Simulation summary

We ran MACE-MPA-0 (machine-learned potential) on Ag2 In2 S3 Te1 (C2, #5) and found that its unit cell volume is 441.4 Å³ and its number of atoms in the cell is 16.
When Fe3MnPtNi7 (Pmmm) is calculated with PBEsol, the unit cell volume is 134.9 Å³, the number of formula units Z is 1 and the volume per atom is 11.24 Å³.
We ran RPBE on Ag1 O3 Ta1 (R-3c, #167) and found that its unit cell volume (hexagonal axes) is 383.9 Å³ and its number of formula units Z is 6.
We ran PBEsol on Ag1 Au1 V6 (Pm-3, #200) and found that its unit cell volume (8 atoms) is 111.1 Å³.
We ran r2SCAN+D3(BJ) on Ba1 Ga2 Mg1 Zn1 (I-4m2, #119) and found that its unit cell volume (Z = 2) is 232.1 Å³ and its volume per atom is 23.21 Å³.
When Cu1 In1 Y1 (C2/m, #12) is calculated with PBEsol, the unit cell volume (Z = 4) is 248.5 Å³.
When Al5 Hf3 (Pmmm, #47) is calculated with PBEsol, the unit cell volume (8 atoms) is 140.9 Å³ and the volume per atom is 17.61 Å³.
We ran r2SCAN+U on Mn1 O12 Sb4 (P2, #3) and found that its unit cell volume is 209.1 Å³ and its number of atoms in the cell is 17.
We ran PBEsol on Lu2Fe3Ru (P63/mmc) and found that its unit cell volume (12 atoms) is 178.8 Å³.
We ran PBEsol on Ag1 Ca2 N1 (Cmcm, #63) and found that its unit cell volume (16 atoms) is 314.1 Å³.
We ran r²SCAN on δ-HfN and found that its unit cell volume (Z = 4) is 92.69 Å³.
We ran r²SCAN on Li2 Si1 Te4 Zn1 (I-42m, #121) and found that its unit cell volume (Z = 2) is 462.9 Å³.
When As2 B7 N7 Zn3 (P3, #143) is calculated with r²SCAN, the unit cell volume (19 atoms) is 368.6 Å³.
When As4 Be1 Mg1 Sn2 (I-4, #82) is calculated with r²SCAN, the unit cell volume is 397.0 Å³, the number of formula units Z is 2 and the volume per atom is 24.81 Å³.
When K3PO4 (Pnma) is calculated with r²SCAN, the unit cell volume (Z = 4) is 536.0 Å³.
We ran PET-MAD-S 1.6 (machine-learned potential) on PdAu8 (I4/mmm) and found that its unit cell volume (18 atoms) is 314.7 Å³.
We ran rSCAN on In1 Mg1 Rh1 Zr1 (F-43m, #216) and found that its unit cell volume (16 atoms) is 297.3 Å³ and its volume per atom is 18.58 Å³.
When Ga2 Ru1 Zr6 (P-62m, #189) is calculated with r²SCAN, the unit cell volume (9 atoms) is 182.5 Å³ and the volume per atom is 20.28 Å³.
We ran PET-OMat-S (machine-learned potential) on S1 Se1 Sn2 (R-3m, #166) and found that its unit cell volume (hexagonal axes) is 316.4 Å³ and its number of atoms in the cell is 12.
When C4 Cd3 Ti7 (R-3m, #166) is calculated with r²SCAN, the unit cell volume (hexagonal axes, Z = 3) is 598.1 Å³.
We ran EAM (force field) on Ta8Ni3Pt (I4122) and found that its unit cell volume (Z = 4) is 769.0 Å³ and its volume per atom is 16.02 Å³.
When Ge2 Ni3 Si1 Ta3 (P-6, #174) is calculated with MACE-MPA-0 (machine-learned potential), the unit cell volume is 126.3 Å³, the number of atoms in the cell is 9 and the volume per atom is 14.03 Å³.
When La2ScInO6 (P4/mmm) is calculated with PBE, the unit cell volume (10 atoms) is 140.4 Å³.
When As2 Ga3 P1 (P3m1, #156) is calculated with MACE-MPA-0 (machine-learned potential), the unit cell volume is 136.1 Å³ and the number of atoms in the cell is 6.
When C3 N1 (P6/mmm, #191) is calculated with r²SCAN, the unit cell volume is 72.24 Å³ and the number of formula units Z is 2.
We ran r²SCAN on Ag2 Ga1 In1 Se3 Te1 (P1, #1) and found that its unit cell volume is 222.8 Å³, its number of formula units Z is 1 and its volume per atom is 27.85 Å³.
When Hg3SSe2 (I-4m2) is calculated with SevenNet-0 (machine-learned potential), the unit cell volume is 354.6 Å³ and the number of atoms in the cell is 12.
When B2 F1 Li3 O4 (C2/c, #15) is calculated with PBEsol, the unit cell volume (Z = 4) is 345.6 Å³.
We ran OFR2 on Hf1 N1 Ta2 (P4/nmm, #129) and found that its unit cell volume (8 atoms) is 119.1 Å³ and its volume per atom is 14.88 Å³.
We ran r2SCAN+D4 on Sb2 Se1 Te2 (R3m, #160) and found that its unit cell volume (hexagonal axes, Z = 3) is 462.9 Å³.
We ran PET-OMat-S (machine-learned potential) on As3 Be2 P1 Pb1 Sn1 (P1, #1) and found that its unit cell volume is 180.8 Å³ and its number of atoms in the cell is 8.
We ran HSE06 on Hf3 O12 Ra4 Ti1 (P4/mmm, #123) and found that its unit cell volume (20 atoms) is 290.2 Å³ and its volume per atom is 14.51 Å³.